DFT results

Sb2Te3 (C2/m, monoclinic), Te_Sb, 4i, frac. coords. 0.24 0 0.68, growth conditions minimizing the defect's E_form by r2SCAN+rVV10 with HSE06 band edges => defect formation enthalpy with the Fermi energy at midgap 0.46 eV
BaCaO2 (Pnma, orthorhombic), V_Ca, in the growth regime where the defect forms most readily by r2SCAN with HSE06 band edges (remark: further charges may be stable) => defect formation enthalpy with the Fermi energy at midgap 0.14 eV
La2Ti2SiO9 (C2/m, monoclinic), V_La, 4i, frac. coords. 0.11 0 0.69, growth conditions minimizing the defect's E_form by r2SCAN with HSE06 band edges => defect formation enthalpy with the Fermi energy at midgap 3.39 eV
Cu3GaAl2Se6 (C2, monoclinic), Al_Ga, in the growth regime where the defect forms most readily by r2SCAN with HSE06 band edges => defect formation enthalpy with the Fermi energy at midgap -0.02 eV
Rb5LiO2Te (P4/mmm, tetragonal), N_Te, in the growth regime where the defect forms most readily by r2SCAN+rVV10 with HSE06 band edges (remark: further charges may be stable) => defect formation enthalpy with the Fermi energy at midgap 3.03 eV
Ga2Al2As2O9 (Pbam, orthorhombic), vanadium replacing As, in the growth regime where the defect forms most readily by r2SCAN with HSE06 band edges => defect formation enthalpy with the Fermi energy at midgap 2.05 eV
beta-GeS2, Ga_Ge, Wyck. 4e, frac. coords 0.17 0.69 0.78, defect's lowest-energy growth limit by r2SCAN+rVV10 with HSE06 band edges => defect formation enthalpy with the Fermi energy at midgap 0.39 eV
skutterudite Co2Ge3Te3 (R-3), Se on Te's site, site 18f at 0.05 0.6 0.6, in the growth that favours it most by r2SCAN with HSE06 band edges => defect formation enthalpy with the Fermi energy at midgap 0.18 eV
LaSi2P6 (Cmc21), S on P's site, site 8b at 0.21 0.12 0.04, in the growth that favours it most by r2SCAN with HSE06 band edges => defect formation enthalpy with the Fermi energy at midgap 1.05 eV
Sr2VN3 (C2/c, monoclinic), Vac_Sr, 8f position, fractional coordinates 0.25, 0.2, 0.85, synthesis conditions most favouring the defect by r2SCAN with HSE06 band edges => defect formation enthalpy with the Fermi energy at midgap 2.64 eV
ZrO2 (Pca21), Pt on Zr's site, in the growth that favours it most by r2SCAN with HSE06 band edges => defect formation enthalpy with the Fermi energy at midgap 1.66 eV
PbTiO3 (C2/c), Pb vacancy, in the growth that favours it most by r2SCAN with HSE06 band edges (remark: further charges may be stable) => defect formation enthalpy with the Fermi energy at midgap 1.02 eV
La2Cu2O2TeS (P4mm, tetragonal), V_Cu, in the growth regime where the defect forms most readily by r2SCAN with HSE06 band edges => defect formation enthalpy with the Fermi energy at midgap -0.64 eV
LaV3O9 (P21/m), O vacancy, site 2e at 0.07 0.25 0.35, in the growth that favours it most by r2SCAN with HSE06 band edges (remark: further charges may be stable) => defect formation enthalpy with the Fermi energy at midgap 0.90 eV
SbAs3Se6 (P21/m), As vacancy, site 2e at 0.59 0.25 0.63, in the growth that favours it most by r2SCAN+rVV10 with HSE06 band edges => defect formation enthalpy with the Fermi energy at midgap 0.17 eV
alpha-Ga4GeO8 (C2/m), interstitial O, in the growth that favours it most by r2SCAN with HSE06 band edges => defect formation enthalpy with the Fermi energy at midgap 3.12 eV
Zn2BeO3 (Imm2), interstitial O, in the growth that favours it most by r2SCAN with HSE06 band edges => defect formation enthalpy with the Fermi energy at midgap 2.53 eV
Pb2ZrTiO6 (P4mm, tetragonal), F_O, 1b position, fractional coordinates 0.5, 0.5, 0.85, optimal growth conditions for forming the defect by r2SCAN with HSE06 band edges (remark: further charges may be stable) => defect formation enthalpy with the Fermi energy at midgap -0.22 eV
Cu6Zn3Sn3Se4S8 (Cm, monoclinic), V_Cu, 4b position, fractional coordinates 0.16, 0.25, 0.33, optimal growth conditions for forming the defect by r2SCAN with HSE06 band edges => defect formation enthalpy with the Fermi energy at midgap 0.42 eV
WOF4 (I4, tetragonal), F_i, in the growth regime where the defect forms most readily by r2SCAN+rVV10 with HSE06 band edges => defect formation enthalpy with the Fermi energy at midgap 2.83 eV
CsOH·3H2O (P2_1/c, monoclinic), Cu_i, in the growth regime where the defect forms most readily by r2SCAN+rVV10 with HSE06 band edges (remark: further charges may be stable) => defect formation enthalpy with the Fermi energy at midgap 1.49 eV
As2Se3 (P-1, triclinic), P_Se, 2i, frac. coords. 0.23 0.38 0.24, growth conditions minimizing the defect's E_form by r2SCAN+rVV10 with HSE06 band edges => defect formation enthalpy with the Fermi energy at midgap 1.09 eV
Sr2ZnO3 (Pnma, orthorhombic), H_i, in the growth regime where the defect forms most readily by r2SCAN with HSE06 band edges => defect formation enthalpy with the Fermi energy at midgap 0.66 eV
Sb2TeSe2 (R3m, rhombohedral), Te_Se, 3a site (0, 0, 0.83), most favorable growth conditions for the defect by r2SCAN+rVV10 with HSE06 band edges => defect formation enthalpy with the Fermi energy at midgap -0.04 eV
B (Pnnm), interstitial H, in the growth that favours it most by r2SCAN with HSE06 band edges => defect formation enthalpy with the Fermi energy at midgap 1.82 eV
InAl7N8 (Cm), interstitial Al, in equilibrium with the phases into which the crystal would decompose by r2SCAN with HSE06 band edges => defect formation enthalpy with the Fermi energy at midgap 6.42 eV
beta-SrCN2 (R-3m), interstitial Cu, in the growth that favours it most by r2SCAN with HSE06 band edges (remark: further charges may be stable) => defect formation enthalpy with the Fermi energy at midgap 2.33 eV
Bi2AsS2 (C2/m), Bi vacancy, site 4i at 0.27 0 0.83, in the growth that favours it most by r2SCAN+rVV10 with HSE06 band edges (remark: further charges may be stable) => defect formation enthalpy with the Fermi energy at midgap 1.69 eV
TlLaGeSe4 (Pbca, orthorhombic), V_La, in the growth regime where the defect forms most readily by r2SCAN+rVV10 with HSE06 band edges (remark: further charges may be stable) => defect formation enthalpy with the Fermi energy at midgap 1.11 eV
delafossite YCuO2 (R-3m), Dy on Y's site, in the growth that favours it most by r2SCAN with HSE06 band edges => defect formation enthalpy with the Fermi energy at midgap 0.09 eV
Rb2SrThS4 (P2/m, monoclinic), Sr_Th, in the growth regime where the defect forms most readily by r2SCAN+rVV10 with HSE06 band edges (remark: further charges may be stable) => defect formation enthalpy with the Fermi energy at midgap 0.31 eV
CdAlSbS (R3m, rhombohedral), N_S, in the growth regime where the defect forms most readily by r2SCAN+rVV10 with HSE06 band edges => defect formation enthalpy with the Fermi energy at midgap 3.08 eV